VOCl (Pmmn, #59)
functional: BLYP
remark: it relaxed far from the starting structure
total spin moment per formula unit: 2.00 μB

Heusler MnRu2Si (Fm-3m)
functional: PBE
remark: not the ground state
magnetic moment per formula unit: 3.01 μB

YMg₃AsP₂ (P6₃/mmc, #194)
functional: r²SCAN+rVV10
total spin moment per formula unit: 0.00 μB

CrSn₃ (I4/mmm, #139)
functional: PBEsol
remark: another spin order may be lower
total magnetization: 3.99 μB per formula unit

ScNbRhH2 (P4/nmm)
functional: r²SCAN
net magnetic moment per f.u.: 0.00 Bohr magnetons

MnPtNi₆ (P4/mmm, #123)
functional: PBEsol
remark: another spin order may be lower
magnetic moment: 6.51 μB/formula unit

Ti₃WO₈ (Immm, #71)
functional: PBEsol+U
remark: another spin order may be lower
total spin moment: 1.78 μB per formula unit

Li₂AgFeF₆ (R3, #146)
functional: r²SCAN+U
total spin moment per formula unit: 0.00 μB

FeB (Pnma, #62)
functional: WC
magnetic moment per formula unit: 1.11 μB

V(PO₄)(OH) (P1̄, #2)
functional: r²SCAN+U
magnetic moment: 1.00 μB/formula unit

Bi₃TaO₇ (P1̄, #2)
functional: r²SCAN+rVV10
magnetic moment per formula unit: 0.00 μB

KNaNpO₃ (Pmma, #51)
functional: r²SCAN
total magnetization: 0.00 μB per formula unit

Hf₂CrN₃ (Immm, #71)
functional: PBEsol+SOC
remark: another spin order may be lower
total magnetization: 2.30 μB per formula unit

Na₂Ti₂Sb₂O (I4/mmm, #139)
functional: BLYP
remark: in its own antiferromagnetic order
total magnetization: 0.00 μB per formula unit

Au₃TlPbSb₂ (R3̄m, #166)
functional: r²SCAN
total magnetization: 0.00 μB per formula unit

CaPO₃F (P3̄m1, #164)
functional: r²SCAN
magnetic moment per formula unit: 0.00 μB

AgTlMnTe2 (F222)
functional: HSE06
total spin moment per formula unit: 0.00 μB

Nb₂InN (P6₃/mmc, #194)
functional: r²SCAN
total spin moment: 0.00 μB per formula unit

ErPdGa₂ (Cmcm, #63)
functional: r²SCAN
remark: 4f moments left out
magnetic moment: 0.00 μB/formula unit

Ba3CTe (P4/mbm)
functional: r²SCAN+rVV10
total spin moment per formula unit: 0.00 μB

AlN
functional: r²SCAN
magnetic moment: 0.00 μB per formula unit

SrSi₉ (R3̄m, #166)
functional: r²SCAN
magnetic moment: 0.00 μB per formula unit

CsAgSe (P6₃/mmc, #194)
functional: PBE
magnetic moment: 0.00 μB/formula unit

ThSe₂ (P6̄2m, #189)
functional: r²SCAN+rVV10
total spin moment: 0.00 μB per formula unit

K₁₆N₁₅ClO₁₆F₃₂ (Cm, #8)
functional: r²SCANh
net moment per formula unit: 0.00 μB

NiCo₃ (Pm3̄m, #221)
functional: SCAN
total spin moment: 6.30 μB per formula unit

CuRe2(NH3)4O8 (P-1)
functional: r²SCAN+U+rVV10
total spin moment: 1.00 μB/formula unit

Mg2GeO4 (Fd-3m)
functional: r²SCAN0
magnetic moment: 0.00 μB/formula unit

Zn2NiSeO6 (R3)
functional: r²SCAN+U
magnetic moment: 0.00 μB per formula unit

W₂O₃Cl₄ (C2/m, #12)
functional: r²SCAN+rVV10
total magnetic moment: 0.00 μB/formula unit

NaCrSSe (R3m, #160)
functional: LDA
total magnetization: 3.0 μB per formula unit

FeCoAl₄O₈ (F4̄3m, #216)
functional: r²SCAN
remark: not the ground state
total magnetization: 7.0 μB per formula unit